SnAg₂Pd₃ (space group Cmmm) by PET-OMat-S (machine-learned potential) → unit cell volume (12 atoms) 203.5 Å³
TiMo (space group Fd-3m) by r2SCAN meta-GGA → unit cell volume (Z = 8) 254.1 Å³
Co2Pd2GaAs (space group Amm2) by r2SCAN meta-GGA → unit cell volume (12 atoms) 166.2 Å³
La2ZrO5 (space group Pnma) by r2SCAN+rVV10 → unit cell volume (Z = 4) 497.0 Å³, volume per atom 15.53 Å³